ordered CuGa0.5Al0.5Te2 (#82) / DFT (LDA) / conventional cell volume 427.1 Å³ / number of atoms in the cell 16
ordered Al0.5Ga0.5Se (#8) / rVV10 / volume of the conventional unit cell 617.2 Å³ / number of atoms in the cell 24 / volume per atom 25.72 Å³
B82 Ni2In / SevenNet-0 (machine-learned potential) / cell volume 84.24 Å³ / number of formula units Z 2
ScPt7P2 (#139) / DFT-r2SCAN / cell volume V 311.0 Å³ / number of atoms in the cell 20
Cd3Zn2Se2Te3 (Imm2) / DFT-HSE06 / volume of the conventional unit cell 601.7 Å³ / number of formula units Z 2
Ca4IrRhAg2N2 (I4/mmm) / DFT-r2SCAN / unit-cell volume (20 atoms) 384.1 Å³
Bi2O2Te (bismuth oxytelluride) (#139) / SevenNet-l3i5 (machine-learned potential) / cell volume 208.4 Å³ / number of formula units Z 2 / volume per atom 20.84 Å³
HfZnNiAl (#186) / DFT-PBEsol / unit-cell volume 119.5 Å³ / number of atoms in the cell 8
Rb2MgHfS4 (#121) / r2SCAN+rVV10 / volume of the conventional unit cell (Z = 2) 425.6 Å³
Ba2TiSe4 (#11) / HSEsol / unit cell volume (Z = 2) 425.0 Å³
Sr2Ag4AlSn3 (#115) / DFT-r2SCAN / volume of the conventional unit cell 244.2 Å³ / number of formula units Z 1
CsGeClI2 (#47) / DFT-PBE / cell volume (5 atoms) 195.9 Å³
MoRuCo4 (F-43m) / rMS-RPBEl (remark: doubtful) / unit cell volume 285.8 Å³ / number of atoms in the cell 24 / volume per atom 11.91 Å³
InSb5Te9 (P31m) / rev-vdW-DF2 / unit cell volume (15 atoms) 496.7 Å³
Ba2CuO3 (#71) / r2SCAN+U / unit cell volume (12 atoms) 204.6 Å³
Co2Cu5 (R-3m) / optPBE-vdW / unit cell volume (hexagonal axes) 247.3 Å³ / number of formula units Z 3 / volume per atom 11.78 Å³